DFT-r2SCAN predicts that ordered Ga0.25Al1.75O3 (R-3) has a V(300 K) of 8.74 Å³ per atom, a mass density at 300 K of 4.28 g/cm^3, a static-lattice bulk modulus of 253 GPa, a volumetric elastic modulus at 0 K of 246 GPa, a volumetric elastic modulus at 300 K of 244 GPa and a heat capacity Cp at 300 K of 82.0 J/(mol K).